Simulation summary

crystal, symmetry, method, "threshold energy hν for an absorption coefficient of 5 per μm (insulator, DMFT) [eV]", fraction of incident solar energy absorbed by the 200 nm insulating layer in DMFT [%], DMFT absorption coefficient at 633 nm [per μm], reflectance at a wavelength of 633 nm from dynamical mean-field theory [%]
MnCrVO6, P21, r2SCAN+DMFT at 600 K with no U on the anions, 1.3, 72, 13.9, 28